Simulation summary

PtAuIn₃ (P2/m)
functional: N12
remark: doubtful: it includes the strain energy of another functional's geometry
enthalpy of formation: -0.26 eV atom⁻¹